Computed values

Crystal, Symmetry, Method, Unit-cell volume (Z = 2) [Å³], Volume per atom [Å³]
NbTi3O8, "C2/m, monoclinic", PET-MAD-S 1.6 (machine-learned potential), 258.8, 10.78